DFT results

* Cd6SSe5 [C2/m, no. 12]: PET-OMat-S (machine-learned potential) cell volume V 558.6 Å³, number of formula units Z 2
* strontium rhodium palladium hydride (Sr2RhPdH6) [I4/mmm, no. 139]: DFT-r2SCAN cell volume V (Z = 2) 221.6 Å³
* ordered Mn2FeSi0.5Ge2.5 [Immm, no. 71]: SevenNet-0 (machine-learned potential) cell volume V (24 atoms) 355.9 Å³
* TlGa2Sb3 [I-4m2]: DFT-PBE volume of the conventional unit cell (Z = 2) 394.0 Å³
* strontium zirconium selenide (Sr3ZrSe5) [Pnma, no. 62]: DFT-r2SCAN unit-cell volume (36 atoms) 1129 Å³
* double perovskite LiLa2TaO6: DFT-r2SCAN unit cell volume 258.6 Å³, number of formula units Z 2
* cobalt nickel bromide (CoNiBr4) [C2/m, no. 12]: rev-vdW-DF2 unit cell volume (Z = 2) 279.5 Å³
* LaOBr [P4/nmm]: r2SCAN+rVV10 unit-cell volume 127.3 Å³, number of atoms in the cell 6
* KCoF3 [P4/mmm]: DFT-PBE unit cell volume (Z = 1) 69.10 Å³, volume per atom 13.82 Å³
* ordered Cs0.5Rb0.5Te [P-6m2, no. 187]: DFT-r2SCAN unit-cell volume 206.9 Å³, number of atoms in the cell 4
* YCo2Zn4 [I4/mmm]: DFT-r2SCAN conventional cell volume 205.4 Å³, number of formula units Z 2
* indium(III) antimonide: LAK unit cell volume 300.2 Å³, number of formula units Z 4
* ordered Sn0.75Si0.25 [Imm2, no. 44]: GFN1-xTB (tight binding) volume of the conventional unit cell (16 atoms) 467.2 Å³, volume per atom 29.20 Å³
* Ta2W2Nb [C2/m]: HSE03+SOC conventional cell volume 170.0 Å³, number of formula units Z 2, volume per atom 17.00 Å³
* GaCl2I [C2/m, no. 12]: rVV10 conventional cell volume 533.2 Å³, number of atoms in the cell 16, volume per atom 33.32 Å³
* Sr2ZrTiO6 [I4/m]: PET-MAD-S 1.6+D3(BJ) (machine-learned potential) unit-cell volume 255.1 Å³, number of formula units Z 2
* ordered Sn0.25Si0.75O2 [C2, no. 5]: DFT-PBEsol conventional cell volume (24 atoms) 373.5 Å³
* V-W compound VW [Cmme, no. 67]: DFT-r2SCAN unit cell volume 117.4 Å³, number of atoms in the cell 8
* lithium aluminum carbide (LiAlC) [P4/nmm, no. 129]: DFT-r2SCAN unit-cell volume (6 atoms) 65.22 Å³
* Mg-Nb-Ru compound MgNb5Ru6 [Immm, no. 71]: DFT-r2SCAN volume of the unit cell (Z = 2) 372.7 Å³
* Bi6O8S [C2/m]: DFT-r2SCAN cell volume 568.5 Å³, number of atoms in the cell 30
* Sc-Au-Zn compound Sc2Au2Zn3 [C2/m, no. 12]: PET-OMAD-S (machine-learned potential) cell volume V (Z = 2) 240.3 Å³
* C12H9NO3 [P-1, no. 2]: r2SCAN+rVV10 unit-cell volume (50 atoms) 488.5 Å³
* MnSc2S2Se2 [P1, no. 1]: DFT-PBEsol volume of the conventional unit cell 178.4 Å³, number of atoms in the cell 7